First-principles data

Within r²SCAN, RbC in #189 is found to have a mean atomic volume of 27.4 A^3/atom.
LaMg8Al4 in #139 was studied in r²SCAN, where its computed E_gap equals 0.00 eV.
ZrAg2Zn3 in #123 was studied in r²SCAN, where its EFG Vzz (Zr) equals 3.71 ×10²¹ V/m², its Zr quadrupolar asymmetry parameter ηQ equals 0.00, its absolute value of the nuclear quadrupole coupling constant of zirconium equals 15.8 MHz, its highest-frequency Zr NQR line equals 4.73 MHz, its EFG Vzz (Ag) equals -0.49 ×10²¹ V/m² and its Ag quadrupolar asymmetry parameter ηQ equals 0.00.
Within GGA-PBEsol, BaSn2O3 in #15 is found to have a mean atomic volume of 20.3 A^3/atom.
Within r2SCAN+rVV10, BaAsS2 in #14 is found to have a formation enthalpy of -1.36 eV atom⁻¹.
Within r²SCAN, Ca2Ni12Cu5 in #166 is found to have a Ca 3d partial density of states at the Fermi level per eV per Ca atom of 0.14, a Ni 3d partial density of states at the Fermi level per eV per Ni atom of 1.51 and a Cu 3d partial density of states at the Fermi level per eV per Cu atom of 0.22.
Within MGGAC, Ni2Cu3In5 in #156 is found to have a N(E) within ~0.2 eV of EF of 0.501 states/eV per atom.
SrPaF6 in #225 was studied in r²SCAN, where its EFG Vzz (Sr) equals 0.00 ×10²¹ V/m², its EFG Vzz (Pa) equals 0.00 ×10²¹ V/m², its EFG Vzz (F) equals 2.61 ×10²¹ V/m² and its F quadrupolar asymmetry parameter ηQ equals 0.00.
Within r2SCAN+rVV10, La3Pd2Sb4 in #12 is found to have an interband contribution to ε2 at 3 eV of 12 and an interband contribution to ε2 at 5 eV of 9.1.
Within r2SCAN+rVV10 shifted to the HSE06 gap, CsK2Np3S8 in #7 is found to have a computed absorption onset relative to the band gap of 0.15 eV, a direct optical absorption onset E_onset at 10 μm⁻¹ of 1.81 eV, a direct optical absorption coefficient α at λ = 589 nm of 13 per μm and a theoretical maximum power conversion efficiency of a 0.5 μm thick solar cell from direct absorption of 28.1 %.
Fe2TaTe3 in #11 was studied in r2SCAN+rVV10, where its n(Fe 3d) per atom summed over filled states equals 6.7, its occupied Fe 3d band centre relative to EF equals -2.71 eV, its n(Ta 5d) per atom summed over filled states equals 4.2, its occupied Ta 5d band centre relative to EF equals -2.78 eV, its n(Te 5s) per atom summed over filled states equals 1.8 and its occupied Te 5s band centre relative to EF equals -11.72 eV.
Within r²SCAN, YNbRh2Bi2 in #31 (remark: without LO-TO splitting) is found to have a highest-frequency Γ mode without LO–TO splitting of 235 cm^-1.
C14H14Cl4O in P-1 was studied in r2SCAN+rVV10, where its avg. Bader charge (C) equals 0.11 e, its avg. Bader charge (H) equals 0.05 e, its avg. Bader charge (O) equals -1.20 e and its avg. Bader charge (Cl) equals -0.26 e.
Sr2C3 in #58 was studied in PBEsol+D3(BJ), where its harmonic mean of the directional hole effective masses equals 1.437 m_e.
CaZn2N2 in #164 (at 300 K) was studied in r²SCAN, where its lattice contribution to the thermal conductivity equals 9.7 W/m·K, its κL (isotopically pure) equals 10 W/m·K, its lattice thermal conductivity at a grain size of 100 nm equals 6.0 W/m·K, its phonon thermal diffusivity Dph equals 3.4 mm²/s, its isochoric volumetric heat capacity equals 2.82 MJ/(m³ K) and its Cv-weighted anharmonic phonon linewidth as % of frequency equals 2.7.
Within r2SCAN+rVV10, La4SiTe3 in P2/c is found to have an elastic stiffness constant C44 of 48.8 GPa, an elastic stiffness constant C55 of 49.1 GPa, an elastic stiffness constant C66 of 33.0 GPa, an elastic stiffness constant C15 of -22.1 GPa, an elastic stiffness constant C25 of 21.1 GPa and an elastic stiffness constant C35 of -0.5 GPa.